Calculated properties

compound; method; result
Li(110) on CaF2(110) (fluorite structure); r2SCAN+rVV10; equilibrium interface separation deq 2.61 Å
MoSSe monolayer (Se side down)/TaN(100) interface; r2SCAN+rVV10; "interfacial separation d_int 2.79 Å; contact work function 3.12 eV; shift of the vacuum level caused by the 2D overlayer 1.69 eV"